Compound, Space group, System, Method, Remark, Surface energy [J m⁻²]
Ga₃PAs₂(010) slab, "Cc, no. 9", 5.9 Å thick film, r²SCAN, -, 0.85
ZnMnGeO₄(121) slab, "Pnma, no. 62", -, r²SCAN, perhaps lowered by a distortion, 0.97
Cs₈CrAs₁₄O₄(101̄) slab, "C2, no. 5", spin-unpolarized, r²SCAN+rVV10, perhaps lowered by a distortion, 0.22
Sr2PtHfO6, P21/c, "(10-1) surface, ending in 2 O over O", r²SCAN, -, 1.69
ZnBeTe₂(120) slab, "Pna2₁, no. 33", -, r²SCAN+rVV10, -, 0.45
Na₅Ca₂LaN₂(0001) slab, "P3m1, no. 156", -, r²SCAN+rVV10, -, 0.39
manganese phosphorus triselenide(0001) slab, "R3̄, no. 148", 3 Se termination above P, r²SCAN+rVV10, -, 0.14
Cu₅O₄Cl(201) slab, "P2₁/m, no. 11", -, r²SCAN+U+rVV10, -, 0.99
Bi2Ti2O7, P41, (101) surface, r²SCAN, -, 0.78
NaVSi₂O₆(111̄) slab, "C2/c, no. 15", NaO termination above Si, r²SCAN+U, -, 1.24
BiInO3, Pbam, (010) surface, r²SCAN, -, 0.95
RuCo2GeSi2, P4mm, "(110) surface, 6.1 Å film", GGA-PBEsol, -, 1.21